intermetallic TiPd₂Al₃ [#123] | r2SCAN | ratio of the second-greatest to the greatest of the three principal plasma energies: 1 | share of sunlight that a flat surface absorbs: 41 % | transmittance of daylight through a film 10 nm thick: 30 % | plasmonic quality −ε1/ε2 at 633 nm: 0.32 | reflectance at 633 nm: 57 % | contrast of the reflectance between polarisations at 633 nm: 5 points
Ba₆N₆ORe₂ [#148] | r2SCAN | mean Bader charge (Ba): 1.37 e | mean Bader charge (Re): 1.24 e | mean Bader charge (O): -1.45 e | mean Bader charge (N): -1.48 e
intermetallic ZrTaIr₂ [#6] | PBEsol | bulk modulus: 237 GPa
ordered Hg₀.₅Zn₀.₅Se₀.₇₅S₀.₂₅ [#7] | r2SCAN+rVV10 | theoretical least direct gap: 0.65 eV
In3TaO7 [P-1] | HSE06 | theoretical least direct gap: 3.10 eV | theoretical band gap with spin-orbit coupling: 3.09 eV | theoretical least direct gap with spin-orbit coupling: 3.09 eV
intermetallic SrAuZnGa₂ [#119] | r2SCAN | interband ε2 (0.5 eV): 56 | interband ε2 (0.75 eV): 32 | interband ε2 (1 eV): 17 | interband ε2 (1.25 eV): 16 | interband ε2 (1.5 eV): 15 | interband ε2 (2 eV): 14
Cu₂HgSe₂SiTe₂ [#5] | r2SCAN+rVV10 (remark: may be too low, without LO-TO splitting) | highest phonon frequency: 399 cm-1
LiMgGaO3 [Imm2] | DSH | theoretical smallest direct gap: 6.830 eV